DFT results

At the optPBE-vdW level, ZrPt6Cu [P4/mmm] (at 16 GPa) shows a density of states within about 0.2 eV of the Fermi energy of 0.804 states/eV per atom.
According to r²SCAN, La5Ru2Sn [I4/mcm] has a reflectance at a wavelength of 450 nm of 56 %, a reflectance at a wavelength of 550 nm of 58 %, a reflectance at a wavelength of 633 nm of 58 % and a reflectance at a wavelength of 650 nm of 58 %.
At the r²SCAN level, the (0001) surface of Hf5Al3N [P63/mcm] (ending in Hf3Al3 over Hf2N) shows a vacuum work function of 4.5 eV.
At the r²SCAN+rVV10 level, Sn5S6 [C2/m] shows an ωp,a of 3.13 eV, a plasma frequency along the b axis of 2.47 eV, an unscreened plasma frequency along c of 3.22 eV and a largest principal plasma frequency of 3.27 eV.
According to r²SCAN, CaMg4Ge2 [P42/mnm] has a Drude plasma frequency of 2.91 eV, a root-mean-square Fermi velocity of 4.59 ×10⁵ m/s, a bulk resistivity × electron mean free path of 29.0 ×10⁻¹⁶ Ω m², a smallest intraband plasma frequency of 2.54 eV, a highest plasma frequency ωp in any direction of 3.07 eV and a ρλ product along the best axis of 27.0 ×10⁻¹⁶ Ω m².
At the r²SCAN+rVV10 level, K2SeBr6 [Fm-3m] shows a shear modulus of 9.5 GPa, a Young's modulus of 24.4 GPa, a Poisson ratio (ν) of 0.28, a ρ of 3.81 g/cc, a bulk modulus under hydrostatic loading of 18.8 GPa and a universal elastic anisotropy index of 0.59. In experiments on it, the bulk modulus is 16.7 GPa.
At the r²SCAN level, KNaCuF6 [P312] shows a magnetisation μ0M of 0.081 T.
At the r²SCAN level, Sr2NiAgP2 [P-6m2] shows an interband part of Im ε(ω) at a photon energy of 3 eV of 7.1 and an interband part of Im ε(ω) at a photon energy of 5 eV of 6.7.
At the HSE level, MgAs2 [P21/c] shows a theoretical VBM–CBM gap of 1.1 eV.
According to r²SCAN, Cu2ZnGaS4 [I-42m] has a number of 4p electrons per gallium atom in filled states of 1.7, a number of 3p electrons per sulfur atom in filled states of 4.9 and a S 3p-band center vs. EF (occupied states) of -3.55 eV.
According to r²SCAN, Ca2LaPd2 [P21/m] has an average Bader charge of Ca of 1.27 e, an average Bader charge of La of 1.21 e and an average Bader charge of Pd of -1.88 e.
According to rev-vdW-DF2, Sr2NiPt5Ga8 [I4/mmm] (close pair) (remark: doubtful: it includes the strain energy of another functional's geometry) has a pair binding energy (negative = bound) of 0.212 eV.
At the r²SCAN level, FrAgCuPo2 [I-4m2] shows a lowest ω_opt(Γ) (< 0 if imaginary) of 18.39 cm⁻¹.
At the r²SCAN level, hexagonal LiZnSb [P63mc] (remark: signs depend on the cell's orientation) shows a 33 component of the linear electro-optic tensor r of 6.81 pm/V, a 13 component of the linear electro-optic tensor r of -2.91 pm/V and a 51 component of the linear electro-optic tensor r of -1.35 pm/V.
At the r²SCAN+rVV10 level, RbCdAuS2 [Pcca] (at 300 K) shows a size of cubic forces relative to harmonic forces in per cent for classical thermal motion of 25, a % of heat-carrying phonon scattering from 4ph processes of 22 and a coherence contribution to lattice thermal conductivity in percent of 23.
At the r²SCAN level, Fe3CoRh12 [P4/mmm] shows a Vzz at the Co nucleus of 0.92 ×10²¹ V/m², a cobalt electric field gradient (EFG) asymmetry parameter of 0.00, an absolute value of the nuclear quadrupole coupling constant of cobalt of 9.38 MHz and a max. NQR freq. (Co) of 2.01 MHz.
According to SevenNet-0 (machine-learned potential), the point defect Ge_In (next to 4 As) in In3Ga4P3As4 [R3m] (1 in 9) has a substitution energy E_sub of 0.3 eV.
At the HSE level, the (V_Te–V_Te) defect complex in sphalerite-type CdTe shows a pair binding energy (energy released on pairing) for EF at the VBM of -1.11 eV, a pair binding energy (energy released on pairing) for EF at midgap of -0.33 eV, a pair binding energy (energy released on pairing) for EF at the CBM of 0.48 eV and a pair binding energy (energy released on pairing) for neutral pair from neutral constituents of 0.48 eV.
At the r²SCAN with HSE06 band edges level, Tb on Cu's site in Cu3VSe4 [P-43m] shows a zero-phonon transition energy for hole capture by the q = 0 defect of 0.89 eV, a reorganisation energy λ for hole capture by a centre of charge 0 of 0.52 eV, an average phonon energy for hole capture in charge state 0 of 9 meV, a lower bound on the electron–phonon coupling strength (Huang–Rhys S) for hole capture at defect charge 0 of 58.2 and a classical hole capture barrier (q = 0) of 0.07 eV.
At the BEEF-vdW level, La2Zr2O7 [Fd-3m] shows a G_iso of 82.0 GPa, a tensile modulus (isotropic) of 209 GPa, an orientation-averaged Poisson's ratio of 0.272, a C11 of 258 GPa, a C12 of 99.7 GPa and a C13 of 99.7 GPa. In the lab, it shows a shear modulus of 94.2 GPa (pyrochlore, ceramic, 298 K, fully dense value, ultrasonic pulse-echo), a Young's modulus of 238.8 GPa (pyrochlore, ceramic, 298 K, fully dense value, ultrasonic pulse-echo) and a Poisson's ratio of 0.28.
According to r²SCAN, aluminate sodalite Cd4Al6O12Te (remark: signs depend on the cell's orientation) has a 41 component of the linear electro-optic tensor r of 1.88 pm/V.
According to r²SCAN+rVV10, Cu2MnGaTe4 [I-42m] has a vibrational Helmholtz free energy at 50 K of 23 meV/atom, a vibrational Helmholtz free energy at 100 K of 17 meV/atom, a vibrational Helmholtz free energy at 200 K of -9 meV/atom, a vibrational Helmholtz free energy at 298 K of -46 meV/atom, a vibrational Helmholtz free energy at 600 K of -204 meV/atom and a vibrational Helmholtz free energy at 1000 K of -473 meV/atom.
At the r²SCAN level, CaSi3 [I4/mmm] shows an average Bader charge of Ca of 1.35 e and an average Bader charge of Si of -0.45 e.
According to r²SCAN+rVV10, Fr2RbTlCl6 [Fm-3m] has an atomic volume of 35 Å3/atom.